{"compound": "Al2Pt", "space_group": "I4/mcm", "method": "PBEsol", "unit cell volume (12 atoms) [Å³]": 193.0, "volume per atom [Å³]": 16.08}
{"compound": "Mo2Si4TaTi", "space_group": "Pmm2", "method": "HSE06", "unit cell volume [Å³]": 117.5, "number of formula units Z": 1}
{"compound": "Se12Sn2Ti5", "space_group": "C2/m", "method": "r2SCAN+rVV10", "unit cell volume [Å³]": 942.4, "number of atoms in the cell": 38, "volume per atom [Å³]": 24.80}
{"compound": "NaLaSn2O6", "space_group": "P4/mmm", "method": "r²SCAN", "unit cell volume (Z = 1) [Å³]": 132.2, "volume per atom [Å³]": 13.22}
{"compound": "SnY", "space_group": "Cmcm", "method": "r²SCAN", "unit cell volume (8 atoms) [Å³]": 220.3}
{"compound": "Ca2Ge2Ni", "space_group": "C2/m", "method": "r²SCAN", "unit cell volume [Å³]": 413.2, "number of formula units Z": 4}
{"compound": "Ag8Ga7O16Pd", "space_group": "C2/m", "method": "HSE06", "unit cell volume (64 atoms) [Å³]": 781.4}
{"compound": "Ag2TaNb5O16", "space_group": "P1", "method": "vdW-DF2", "unit cell volume [Å³]": 325.0, "number of formula units Z": 1}
{"compound": "C3S2TeY6", "space_group": "C2/m", "method": "r²SCAN", "unit cell volume [Å³]": 486.0, "number of formula units Z": 2, "volume per atom [Å³]": 20.25}
{"compound": "BaPuRhS3", "space_group": "Cmcm", "method": "r²SCAN", "unit cell volume [Å³]": 553.4, "number of formula units Z": 4}
{"compound": "EuSiZn", "space_group": "Immm", "method": "PBEsol", "unit cell volume (Z = 4) [Å³]": 246.4, "volume per atom [Å³]": 20.53}
{"compound": "Cu2TaZr", "space_group": "Pmma", "method": "EAM (force field)", "remark": "doubtful: it relaxed to a cell whose proportions differ from the given one's by over 8%", "unit cell volume (8 atoms) [Å³]": 122.4}
{"compound": "CdI2Se3", "space_group": "P-1", "method": "r²SCAN", "unit cell volume [Å³]": 1322, "number of atoms in the cell": 36}
{"compound": "Al3Co2Cu", "space_group": "C2/m", "method": "PBEsol", "unit cell volume (24 atoms) [Å³]": 282.4}
{"compound": "Mo2TaTiW2", "space_group": "I4/mmm", "method": "MACE-MPA-0 (machine-learned potential)", "unit cell volume (Z = 4) [Å³]": 391.1}
{"compound": "In3Ni2", "space_group": "P-3m1", "method": "r2SCAN+SOC", "unit cell volume (Z = 1) [Å³]": 87.93}
{"compound": "C4MoTi3", "space_group": "R-3m", "method": "r2SCAN+rVV10", "unit cell volume (hexagonal axes, Z = 3) [Å³]": 242.5}
{"compound": "GdOPRu", "space_group": "P4/nmm", "method": "r²SCAN", "unit cell volume [Å³]": 127.4, "number of atoms in the cell": 8, "volume per atom [Å³]": 15.93}
{"compound": "AlGa2N3", "space_group": "I-4m2", "method": "LDA", "unit cell volume [Å³]": 130.4, "number of atoms in the cell": 12}
{"compound": "LiScZnZr", "space_group": "P4mm", "method": "r²SCAN", "unit cell volume (Z = 1) [Å³]": 77.39, "volume per atom [Å³]": 19.35}
{"compound": "Hf2Pt2TlSb", "space_group": "I-42d", "method": "r2SCAN+D3(BJ)", "unit cell volume [Å³]": 510.3, "number of atoms in the cell": 24}
{"compound": "S2SnSr", "space_group": "Amm2", "method": "AM05", "unit cell volume (Z = 2) [Å³]": 194.5}
{"compound": "Ca2Cl2O2Zn", "space_group": "I4/mmm", "method": "PBEsol", "unit cell volume (Z = 2) [Å³]": 224.7}
{"compound": "Zr3In4", "space_group": "P4/mbm", "method": "PET-MAD-S 1.6 (machine-learned potential)", "unit cell volume [Å³]": 330.0, "number of atoms in the cell": 14, "volume per atom [Å³]": 23.57}
{"compound": "Y2Zr4C3N3", "space_group": "P-3m1", "method": "r²SCAN", "unit cell volume [Å³]": 160.4, "number of formula units Z": 1}
{"compound": "CoH6NaPb", "space_group": "F-43m", "method": "optB88-vdW", "unit cell volume (Z = 4) [Å³]": 376.5}
{"compound": "copper thiophosphate (Cu3PS4)", "space_group": "P-43m", "method": "r2SCAN+rVV10", "unit cell volume (8 atoms) [Å³]": 135.7, "volume per atom [Å³]": 16.96}
{"compound": "BaMo(PO4)2", "space_group": "C2/m", "method": "r2SCAN+U", "unit cell volume [Å³]": 340.1, "number of atoms in the cell": 24, "volume per atom [Å³]": 14.17}
{"compound": "HgGaAlTe3Se", "space_group": "P1", "method": "PET-OMAD-S+D3(BJ) (machine-learned potential)", "unit cell volume (7 atoms) [Å³]": 198.7, "volume per atom [Å³]": 28.39}
{"compound": "AgCuIn2", "space_group": "Pmmm", "method": "PBEsol", "unit cell volume (4 atoms) [Å³]": 73.37}
{"compound": "rock-salt rubidium hydride", "space_group": "Fm-3m", "method": "PBEsol", "unit cell volume [Å³]": 208.1, "number of atoms in the cell": 8}
{"compound": "Ga4TeSeS2", "space_group": "P3m1", "method": "PBE+D3", "unit cell volume [Å³]": 201.1, "number of formula units Z": 1}